Calculated properties

| crystal | symmetry | method | result |
|---|---|---|---|
| Li2HfN2 | P-3m1 | DFT-PBEsol | average volume per atom 9.8 A^3/atom |
| Y2Ni4CuSb3 | P-4m2 | DFT-r2SCAN | ε′(633 nm) 0.10; imaginary dielectric function ε2(633 nm) 12 |